HSE06+SOC gives hole transport in Hg2SO4 (#13) a (S²σ/τ)_max at T = 300 K of 3.3 ×10¹⁰ W/(m K² s), a (S²σ/τ)_max at T = 600 K of 8.9 ×10¹⁰ W/(m K² s) and a (S²σ/τ)_max at T = 900 K of 15 ×10¹⁰ W/(m K² s). HSE06+SOC gives electron transport in wolframite-type GaNbO4 a (PF/τ)_max (300 K, abs(S) ≥ 100 μV/K) of 14 ×10¹⁰ W/(m K² s). r²SCAN+SOC predicts that hole transport in C4H5AgN4S2 (#2) (remark: The holes are so heavy that they may hop rather than move in bands, which the calculation assumes) has a (S²σ/τ)_max at T = 300 K of 4.7 ×10¹⁰ W/(m K² s), a (S²σ/τ)_max at T = 600 K of 3.8 ×10¹⁰ W/(m K² s) and a (S²σ/τ)_max at T = 900 K of 3.6 ×10¹⁰ W/(m K² s). HSE06+SOC predicts that electron transport in Lu4Zr3O12 (lutetium zirconium oxide) (#1) has a (S²σ/τ)_max at T = 300 K of 8.2 ×10¹⁰ W/(m K² s), a (S²σ/τ)_max at T = 600 K of 10 ×10¹⁰ W/(m K² s) and a (S²σ/τ)_max at T = 900 K of 11 ×10¹⁰ W/(m K² s). r²SCAN+SOC gives hole transport in Zr4O5N2 (#108) a (S²σ/τ)_max at T = 300 K of 15 ×10¹⁰ W/(m K² s), a (S²σ/τ)_max at T = 600 K of 25 ×10¹⁰ W/(m K² s) and a (S²σ/τ)_max at T = 900 K of 26 ×10¹⁰ W/(m K² s). HSE06+SOC gives electrons in Ag2MgSiS4 (I-42m) a (S²σ/τ)_max at T = 300 K of 2.1 ×10¹⁰ W/(m K² s), a (S²σ/τ)_max at T = 600 K of 5.6 ×10¹⁰ W/(m K² s) and a (S²σ/τ)_max at T = 900 K of 10 ×10¹⁰ W/(m K² s). HSE06+SOC predicts that holes in rutile MgF2 (P42/mnm) has a (S²σ/τ)_max at T = 300 K of 6.8 ×10¹⁰ W/(m K² s), a (S²σ/τ)_max at T = 600 K of 19 ×10¹⁰ W/(m K² s) and a (S²σ/τ)_max at T = 900 K of 33 ×10¹⁰ W/(m K² s). r²SCAN+SOC gives electron transport in Ti2FePtSb2 (titanium iron platinum antimonide) (#122) (remark: The undoped crystal's own electrons and holes change the coefficient by 10 μV/K or more up to 10¹⁹ per cm³ at 900 K, and the second set's often at heavier doping and lower temperature too. Those values hang on the gap, and on giving electrons and holes the same relaxation time. HSE06 gives these bands a gap of 1.55 eV) a (S²σ/τ)_max at T = 300 K of 10 ×10¹⁰ W/(m K² s), a (S²σ/τ)_max at T = 600 K of 26 ×10¹⁰ W/(m K² s) and a (S²σ/τ)_max at T = 900 K of 39 ×10¹⁰ W/(m K² s). HSE06+SOC gives electron transport in B2CS (#122) a (S²σ/τ)_max at T = 300 K of 8.1 ×10¹⁰ W/(m K² s), a (S²σ/τ)_max at T = 600 K of 24 ×10¹⁰ W/(m K² s) and a (S²σ/τ)_max at T = 900 K of 42 ×10¹⁰ W/(m K² s). r²SCAN+SOC gives hole transport in Y4Te3Se2S2 (#12) a (S²σ/τ)_max at T = 300 K of 17 ×10¹⁰ W/(m K² s), a (S²σ/τ)_max at T = 600 K of 21 ×10¹⁰ W/(m K² s) and a (S²σ/τ)_max at T = 900 K of 21 ×10¹⁰ W/(m K² s). DFT-HSE06 gives holes in TlTmSe2 (R-3m) a (S²σ/τ)_max at T = 300 K of 2.5 ×10¹⁰ W/(m K² s), a (S²σ/τ)_max at T = 600 K of 6.9 ×10¹⁰ W/(m K² s) and a (S²σ/τ)_max at T = 900 K of 12 ×10¹⁰ W/(m K² s). r²SCAN+SOC gives electron transport in BaPd(SeO3)2 (#15) a (S²σ/τ)_max at T = 300 K of 17 ×10¹⁰ W/(m K² s), a (S²σ/τ)_max at T = 600 K of 24 ×10¹⁰ W/(m K² s) and a (S²σ/τ)_max at T = 900 K of 27 ×10¹⁰ W/(m K² s). HSE06+SOC predicts that hole transport in MgZnTe2 (magnesium zinc telluride) (#8) has a (S²σ/τ)_max at T = 300 K of 5.9 ×10¹⁰ W/(m K² s), a (S²σ/τ)_max at T = 600 K of 17 ×10¹⁰ W/(m K² s) and a (S²σ/τ)_max at T = 900 K of 29 ×10¹⁰ W/(m K² s). r²SCAN+SOC predicts that hole transport in MgZnS2 (magnesium zinc sulfide) (#115) has a (S²σ/τ)_max at T = 300 K of 21 ×10¹⁰ W/(m K² s), a (S²σ/τ)_max at T = 600 K of 57 ×10¹⁰ W/(m K² s) and a (S²σ/τ)_max at T = 900 K of 90 ×10¹⁰ W/(m K² s). r²SCAN+SOC gives hole transport in MgHg2S3 (magnesium mercury sulfide) (#36) (remark: The undoped crystal's own electrons and holes change the coefficient by 10 μV/K or more up to 10¹⁸ per cm³ at 900 K, and the second set's often at heavier doping and lower temperature too. Those values hang on the gap, and on giving electrons and holes the same relaxation time. r2SCAN usually makes a gap too narrow. HSE06 gives these bands a gap of 1.74 eV) a (S²σ/τ)_max at T = 300 K of 10 ×10¹⁰ W/(m K² s), a (S²σ/τ)_max at T = 600 K of 30 ×10¹⁰ W/(m K² s) and a (S²σ/τ)_max at T = 900 K of 47 ×10¹⁰ W/(m K² s). HSE06+SOC predicts that electron transport in KBa4Sb3O (#140) has a (S²σ/τ)_max at T = 300 K of 46 ×10¹⁰ W/(m K² s), a (S²σ/τ)_max at T = 600 K of 63 ×10¹⁰ W/(m K² s) and a (S²σ/τ)_max at T = 900 K of 71 ×10¹⁰ W/(m K² s). r²SCAN+SOC predicts that holes in Cs3ZnCl5 (I4/mcm) (remark: The holes are so heavy that they may hop rather than move in bands, which the calculation assumes) has a (S²σ/τ)_max at T = 300 K of 14 ×10¹⁰ W/(m K² s), a (S²σ/τ)_max at T = 600 K of 15 ×10¹⁰ W/(m K² s) and a (S²σ/τ)_max at T = 900 K of 13 ×10¹⁰ W/(m K² s). HSE06+SOC predicts that electron transport in MgHg4S5 (magnesium mercury sulfide) (#119) has a (S²σ/τ)_max at T = 300 K of 1.3 ×10¹⁰ W/(m K² s), a (S²σ/τ)_max at T = 600 K of 3.6 ×10¹⁰ W/(m K² s) and a (S²σ/τ)_max at T = 900 K of 6.3 ×10¹⁰ W/(m K² s). r²SCAN+SOC predicts that hole transport in AgInTe2 (silver indium telluride) (#33) (remark: The undoped crystal's own electrons and holes change the coefficient by 10 μV/K or more up to 10¹⁸ per cm³ at 600 K and up to 10¹⁹ at 900 K, and the second set's often at heavier doping and lower temperature too. Those values, of which some even have their sign reversed, hang on the gap, and on giving electrons and holes the same relaxation time. r2SCAN usually makes a gap too narrow. HSE06 gives these bands a gap of 0.85 eV) has a (S²σ/τ)_max at T = 300 K of 4.5 ×10¹⁰ W/(m K² s), a (S²σ/τ)_max at T = 600 K of 13 ×10¹⁰ W/(m K² s) and a (S²σ/τ)_max at T = 900 K of 21 ×10¹⁰ W/(m K² s). r²SCAN+SOC gives electron transport in C14H10CdN6S2 (#2) a (S²σ/τ)_max at T = 300 K of 8.1 ×10¹⁰ W/(m K² s), a (S²σ/τ)_max at T = 600 K of 10 ×10¹⁰ W/(m K² s) and a (S²σ/τ)_max at T = 900 K of 9.4 ×10¹⁰ W/(m K² s). r²SCAN+SOC predicts that hole transport in MgIn2SnO6 (magnesium indium tin oxide) (#146) has a (S²σ/τ)_max at T = 300 K of 24 ×10¹⁰ W/(m K² s), a (S²σ/τ)_max at T = 600 K of 31 ×10¹⁰ W/(m K² s) and a (S²σ/τ)_max at T = 900 K of 31 ×10¹⁰ W/(m K² s). r²SCAN+SOC predicts that electron transport in Ag2GeP2 (#122) (remark: The undoped crystal's own electrons and holes change the coefficient by 10 μV/K or more up to 10¹⁹ per cm³ at 300 K, up to 10¹⁹ at 600 K and up to 10²⁰ at 900 K, and the second set's often at heavier doping and lower temperature too. Those values hang on the overlap, and on giving electrons and holes the same relaxation time. r2SCAN can close a real gap. HSE06 gives these bands a gap of 0.19 eV) has a (PF/τ)_max (900 K, abs(S) ≥ 100 μV/K) of 10 ×10¹⁰ W/(m K² s). r²SCAN+SOC gives electron transport in Ca2MgWN4 (calcium magnesium tungsten nitride) (#31) a (S²σ/τ)_max at T = 300 K of 8.6 ×10¹⁰ W/(m K² s), a (S²σ/τ)_max at T = 600 K of 21 ×10¹⁰ W/(m K² s) and a (S²σ/τ)_max at T = 900 K of 32 ×10¹⁰ W/(m K² s). r²SCAN+SOC gives holes in NaAlP2O7 (P21/c) a (S²σ/τ)_max at T = 300 K of 8.1 ×10¹⁰ W/(m K² s). HSE06+SOC gives hole transport in Ag3BO3 (#167) a (S²σ/τ)_max at T = 300 K of 16 ×10¹⁰ W/(m K² s), a (S²σ/τ)_max at T = 600 K of 18 ×10¹⁰ W/(m K² s) and a (S²σ/τ)_max at T = 900 K of 20 ×10¹⁰ W/(m K² s). HSE06+SOC gives electrons in SrCaLaSbO6 (Pc) a (S²σ/τ)_max at T = 300 K of 2.9 ×10¹⁰ W/(m K² s) and a (S²σ/τ)_max at T = 600 K of 7.8 ×10¹⁰ W/(m K² s). r²SCAN+SOC gives holes in gray As (R-3m) (remark: The undoped crystal's own electrons and holes change the coefficient by 10 μV/K or more up to 10²⁰ per cm³ at 300 K, up to 10²¹ at 600 K and up to 10²¹ at 900 K, and the second set's often at heavier doping and lower temperature too. Those values hang on the overlap, and on giving electrons and holes the same relaxation time. r2SCAN can close a real gap. HSE06 gives these bands no gap) a (S²σ/τ)_max at T = 300 K of 1.8 ×10¹⁰ W/(m K² s), a (S²σ/τ)_max at T = 600 K of 7.5 ×10¹⁰ W/(m K² s) and a (S²σ/τ)_max at T = 900 K of 17 ×10¹⁰ W/(m K² s). HSE06+SOC gives hole transport in NbNiAs (niobium nickel arsenide) (#62) a (S²σ/τ)_max at T = 300 K of 16 ×10¹⁰ W/(m K² s), a (S²σ/τ)_max at T = 600 K of 33 ×10¹⁰ W/(m K² s) and a (S²σ/τ)_max at T = 900 K of 28 ×10¹⁰ W/(m K² s). HSE06+SOC gives holes in Ba4PtTi2O10 (Cmce) (remark: The holes are so heavy that they may hop rather than move in bands, which the calculation assumes) a (S²σ/τ)_max at T = 300 K of 2.3 ×10¹⁰ W/(m K² s), a (S²σ/τ)_max at T = 600 K of 1.7 ×10¹⁰ W/(m K² s) and a (S²σ/τ)_max at T = 900 K of 1.4 ×10¹⁰ W/(m K² s). r²SCAN+SOC gives electron transport in BaSr2S3 (barium strontium sulfide) (#164) a (S²σ/τ)_max at T = 300 K of 10 ×10¹⁰ W/(m K² s), a (S²σ/τ)_max at T = 600 K of 29 ×10¹⁰ W/(m K² s) and a (S²σ/τ)_max at T = 900 K of 49 ×10¹⁰ W/(m K² s). r²SCAN+SOC predicts that hole transport in PdPtS2 (palladium platinum sulfide) (#47) (remark: The undoped crystal's own electrons and holes change the coefficient by 10 μV/K or more up to 10¹⁹ per cm³ at 300 K, up to 10²⁰ at 600 K and up to 10²⁰ at 900 K, and the second set's often at heavier doping and lower temperature too. Those values hang on the gap, and on giving electrons and holes the same relaxation time. r2SCAN usually makes a gap too narrow. HSE06 gives these bands a gap of 0.96 eV) has a (S²σ/τ)_max at T = 300 K of 27 ×10¹⁰ W/(m K² s), a (S²σ/τ)_max at T = 600 K of 66 ×10¹⁰ W/(m K² s) and a (S²σ/τ)_max at T = 900 K of 92 ×10¹⁰ W/(m K² s). HSE06+SOC gives electron transport in layered double perovskite Cs4CdSb2Cl12 a (S²σ/τ)_max at T = 300 K of 8.2 ×10¹⁰ W/(m K² s), a (S²σ/τ)_max at T = 600 K of 16 ×10¹⁰ W/(m K² s) and a (S²σ/τ)_max at T = 900 K of 18 ×10¹⁰ W/(m K² s).